NaMg4Os2H13 [P63/mmc], 189Os Mössbauer effect by r2SCAN → Os Mössbauer isomer shift with respect to the ¹⁸⁹Ir source 0.03 mm/s